First-principles data

We ran SevenNet-0 (machine-learned potential) on RbNaO (space group F-43m) and found that its conventional cell volume is 252.7 Å³ and its number of atoms in the cell is 12. When Hf₄Sb₂AsP (space group P3̄m1) is calculated with HISS, the unit-cell volume is 166.7 Å³ and the number of formula units Z is 1. We ran DFT (PBE) on Sc₃Ni₄Sb₄ (space group I4̄2m) and found that its cell volume (Z = 2) is 448.1 Å³ and its volume per atom is 20.37 Å³. When LiZrIn₆ (space group P4/mmm) is calculated with DFT (r2SCAN), the cell volume is 178.9 Å³ and the number of atoms in the cell is 8. We ran HSE06+D3 on Sc₂H₂ClBr₃ (space group P3m1) and found that its volume of the unit cell is 152.7 Å³ and its number of atoms in the cell is 8. When Mg₂Ni₃Si (space group R3̄m) is calculated with DFT (r2SCAN), the unit cell volume (hexagonal axes, 18 atoms) is 232.7 Å³ and the volume per atom is 12.93 Å³. We ran DFT (r2SCAN) on LiLa(CN₂)₂ (space group I4/mcm) and found that its cell volume V is 400.0 Å³ and its number of formula units Z is 4. When La₂FeAlO₆ (space group I4/m) is calculated with DFT (PBEsol), the cell volume (Z = 2) is 215.6 Å³.